Computed values

[r2SCAN meta-GGA] SnN2 [Pa-3]: Pugh ratio (K/G) = 1.34, longitudinal elastic wave velocity (vl) = 7.54 km s⁻¹, sound velocity vT (shear mode) = 4.61 km s⁻¹, mean sound speed = 5.09 km s⁻¹, Debye temperature (ΘD) = 682 K, glass limit of κ_lat = 1.9 W m⁻¹ K⁻¹
[r2SCAN meta-GGA] AlAu₂AgSr [I4̄m2, no. 119] (remark: metallic, and in good metals electrons carry most of the heat): Pugh ratio (K/G) = 6.21, longitudinal elastic wave velocity (vl) = 3.16 km s⁻¹, sound velocity vT (shear mode) = 1.15 km s⁻¹, mean sound speed = 1.31 km s⁻¹, Debye temperature (ΘD) = 138 K, glass limit of κ_lat = 0.38 W m⁻¹ K⁻¹
[r2SCAN meta-GGA] IrMg₂Ca₆ [Fm3̄m, no. 225] (remark: metallic, and in good metals electrons carry most of the heat): Pugh ratio (K/G) = 1.93, longitudinal elastic wave velocity (vl) = 3.92 km s⁻¹, sound velocity vT (shear mode) = 2.17 km s⁻¹, mean sound speed = 2.42 km s⁻¹, Debye temperature (ΘD) = 220 K, glass limit of κ_lat = 0.43 W m⁻¹ K⁻¹
[r2SCAN meta-GGA] NbPdPtAl [P4mm] (remark: metallic, and in good metals electrons carry most of the heat): Pugh ratio (K/G) = 2.51, longitudinal elastic wave velocity (vl) = 5.24 km s⁻¹, sound velocity vT (shear mode) = 2.67 km s⁻¹, mean sound speed = 3.00 km s⁻¹, Debye temperature (ΘD) = 361 K, glass limit of κ_lat = 0.96 W m⁻¹ K⁻¹
[r2SCAN meta-GGA] Ga₃RuEr [Pm3̄m, no. 221] (remark: metallic, and in good metals electrons carry most of the heat): Pugh ratio (K/G) = 1.89, longitudinal elastic wave velocity (vl) = 4.78 km s⁻¹, sound velocity vT (shear mode) = 2.66 km s⁻¹, mean sound speed = 2.97 km s⁻¹, Debye temperature (ΘD) = 343 K, glass limit of κ_lat = 0.85 W m⁻¹ K⁻¹
[r2SCAN meta-GGA] ZnAuPtMg [I4̄m2, no. 119] (remark: metallic, and in good metals electrons carry most of the heat): Pugh ratio (K/G) = 4.26, longitudinal elastic wave velocity (vl) = 3.70 km s⁻¹, sound velocity vT (shear mode) = 1.56 km s⁻¹, mean sound speed = 1.77 km s⁻¹, Debye temperature (ΘD) = 211 K, glass limit of κ_lat = 0.61 W m⁻¹ K⁻¹
[r²SCAN+U] Co₂ZnSrF₈ [P2/m, no. 10]: Pugh ratio (K/G) = 2.18, longitudinal elastic wave velocity (vl) = 4.72 km s⁻¹, sound velocity vT (shear mode) = 2.52 km s⁻¹, mean sound speed = 2.81 km s⁻¹, Debye temperature (ΘD) = 354 K, glass limit of κ_lat = 0.97 W m⁻¹ K⁻¹
[r²SCAN+rVV10] BaTeS3 [Pna21]: Pugh ratio (K/G) = 2.01, longitudinal elastic wave velocity (vl) = 3.42 km s⁻¹, sound velocity vT (shear mode) = 1.87 km s⁻¹, mean sound speed = 2.08 km s⁻¹, Debye temperature (ΘD) = 203 K, glass limit of κ_lat = 0.43 W m⁻¹ K⁻¹
[r2SCAN meta-GGA] CuCo₄Ti₅ [P4/mmm, no. 123] (remark: metallic, and in good metals electrons carry most of the heat): Pugh ratio (K/G) = 1.96, longitudinal elastic wave velocity (vl) = 6.28 km s⁻¹, sound velocity vT (shear mode) = 3.46 km s⁻¹, mean sound speed = 3.86 km s⁻¹, Debye temperature (ΘD) = 482 K, glass limit of κ_lat = 1.3 W m⁻¹ K⁻¹
[r2SCAN meta-GGA] AgCu2GeF8 [P-1]: Pugh ratio (K/G) = 2.58, longitudinal elastic wave velocity (vl) = 3.54 km s⁻¹, sound velocity vT (shear mode) = 1.79 km s⁻¹, mean sound speed = 2.01 km s⁻¹, Debye temperature (ΘD) = 255 K, glass limit of κ_lat = 0.72 W m⁻¹ K⁻¹
[r2SCAN meta-GGA] Al₄Au₃Ba [P4/mmm, no. 123] (remark: metallic, and in good metals electrons carry most of the heat): Pugh ratio (K/G) = 2.22, longitudinal elastic wave velocity (vl) = 3.83 km s⁻¹, sound velocity vT (shear mode) = 2.03 km s⁻¹, mean sound speed = 2.27 km s⁻¹, Debye temperature (ΘD) = 245 K, glass limit of κ_lat = 0.58 W m⁻¹ K⁻¹
[r2SCAN meta-GGA] RuTiZr [Imma, no. 74] (remark: metallic, and in good metals electrons carry most of the heat): Pugh ratio (K/G) = 3.49, longitudinal elastic wave velocity (vl) = 5.46 km s⁻¹, sound velocity vT (shear mode) = 2.48 km s⁻¹, mean sound speed = 2.80 km s⁻¹, Debye temperature (ΘD) = 321 K, glass limit of κ_lat = 0.86 W m⁻¹ K⁻¹
[r2SCAN meta-GGA] PtY₂Ge [P2₁/m, no. 11] (remark: metallic, and in good metals electrons carry most of the heat): Pugh ratio (K/G) = 2.01, longitudinal elastic wave velocity (vl) = 4.43 km s⁻¹, sound velocity vT (shear mode) = 2.42 km s⁻¹, mean sound speed = 2.70 km s⁻¹, Debye temperature (ΘD) = 284 K, glass limit of κ_lat = 0.64 W m⁻¹ K⁻¹
[r2SCAN meta-GGA] InAsO₄ [Cmcm, no. 63]: Pugh ratio (K/G) = 1.86, longitudinal elastic wave velocity (vl) = 5.18 km s⁻¹, sound velocity vT (shear mode) = 2.90 km s⁻¹, mean sound speed = 3.23 km s⁻¹, Debye temperature (ΘD) = 408 K, glass limit of κ_lat = 1.1 W m⁻¹ K⁻¹
[r2SCAN meta-GGA] GaAgLa [Imm2, no. 44] (remark: metallic, and in good metals electrons carry most of the heat): Pugh ratio (K/G) = 2.26, longitudinal elastic wave velocity (vl) = 3.75 km s⁻¹, sound velocity vT (shear mode) = 1.98 km s⁻¹, mean sound speed = 2.21 km s⁻¹, Debye temperature (ΘD) = 229 K, glass limit of κ_lat = 0.52 W m⁻¹ K⁻¹
[r2SCAN meta-GGA] CuAgS [Cmcm, no. 63]: Pugh ratio (K/G) = 3.10, longitudinal elastic wave velocity (vl) = 3.45 km s⁻¹, sound velocity vT (shear mode) = 1.64 km s⁻¹, mean sound speed = 1.84 km s⁻¹, Debye temperature (ΘD) = 208 K, glass limit of κ_lat = 0.54 W m⁻¹ K⁻¹